Crystal  Symmetry  System  Functional  Remark  Solution energy at the solubility limit [eV]  Solute relaxation volume [Å³ per solute atom]
β-Mn-type Mo3Al2C  -  Cu as a dilute alloying solute  r2SCAN meta-GGA  it replaces Al  -0.22  -2.0
Sc3Fe2Si3  Cmcm  dilute Sb solute  r2SCAN meta-GGA  it replaces Si  0.38  8.7
1T'-molybdenum ditelluride  -  Si as a dilute alloying solute  r2SCAN+rVV10  it replaces Te  1.23  0.1